First-principles data

compound	symmetry	case	method	remark	result
rhombohedral antimony selenide	R-3c, no. 167	-	r²SCAN+SOC	The undoped crystal's own electrons and holes change the coefficient by 10 μV/K or more up to 10¹⁸ per cm³ at 300 K, up to 10¹⁹ at 600 K and up to 10²⁰ at 900 K, and the second set's often at heavier doping and lower temperature too. Those values, of which some even have their sign reversed, hang on the gap, and on giving electrons and holes the same relaxation time. r2SCAN usually makes a gap too narrow. HSE06 gives these bands a gap of 0.30 eV	thermoelectric power of the undoped crystal at 300 K -45 μV/K; thermoelectric power of the undoped crystal at 600 K -39 μV/K; thermoelectric power of the undoped crystal at 900 K -35 μV/K
scheelite-type CaMoO4	I41/a	-0.5% biaxial strain in the (110) plane	r2SCAN	-	strain energy per atom 0.296 meV atom⁻¹; average of the two in-plane principal stresses (tension taken as positive) -0.722 GPa
Ta2NbFe3	P4/mmm	-	r2SCAN	-	⟨q_Bader⟩(Ta) 0.82 e; ⟨q_Bader⟩(Nb) 0.81 e; ⟨q_Bader⟩(Fe) -0.82 e
rhombohedral Al2Zr5Ge3	R-3m, no. 166	-	r2SCAN	-	density ρ 5.644 g cm⁻³; mean NN distance 2.732 Å; cell length a 3.748 Å; c-axis length 52.81 Å; average Ge-site bond length (6 nearest neighbors) 2.687 Å
ZrHfVSi (Zr content 50%)	P4/nmm, no. 129	configurationally random alloy	r2SCAN	-	volume per atom 16.1 A^3/atom
orthorhombic GaIn2Y5	Pbam, no. 55	-	r2SCAN	-	unscreened Drude ħω_p 1.78 eV; unscreened plasma energy (minimum over polarisation directions) 1.53 eV; lowest-energy plasmon 12.55 eV; localized surface plasmon resonance quality factor −ε_1/ε_2 at 633 nm 0.25; solar absorptance of an opaque sample 45 %; luminous transmittance of a 10 nm thick film 33 %
Ag2NiSn	P4/mmm	on the lattice of Cu2NiSn	WC	-	density of states within about 0.2 eV of the Fermi energy 0.381 states/eV per atom; average v_F 8.028 10⁵ m/s; largest single-site spin moment (m_max) 0.000 μ_B
tetragonal Cu4MgY5 (100) surface	P4/mmm, no. 123	MgCu3 (out of MgCu4) termination above 5 Y	r2SCAN	-	vacuum work function 3.99 eV
trigonal V2ZrK2O8	P-3, no. 147	-	r²SCAN+U	-	shear modulus 18 GPa; Young's modulus 46 GPa
CdI2-type silicon disulfide	-	at 4 GPa	rev-vdW-DF2	-	theoretical energy band gap 0.99 eV
triclinic TiTl2NaBr6	P-1, no. 2	-	HSE06	-	maximum absolute local magnetic moment on Ti (atomic-sphere integration) 0.86 μ_B
tetragonal LaAs2O4I	P4/mmm, no. 123	-	MACE-MPA-0 (machine-learned potential)	-	volume per atom 16.2 A^3/atom